DFT results

Zr4NiCo (space group I422); EAM (force field); unit cell volume: 215.7 Å³; number of formula units Z: 2
LuCo3B2 (space group P6/mmm); r²SCAN+D3; unit cell volume: 61.98 Å³; number of atoms in the cell: 6; volume per atom: 10.33 Å³
K3AlP2 (space group Ibam); DFT-r2SCAN; conventional cell volume: 693.8 Å³; number of atoms in the cell: 24
KGaSi (space group P63/mmc); DFT-r2SCAN; unit-cell volume (6 atoms): 162.1 Å³